{"compound": "C8H6FKO3", "space_group": "P2_1/c, no. 14", "method": "HSE06", "calculated band gap of the monolayer [eV]": 4.71}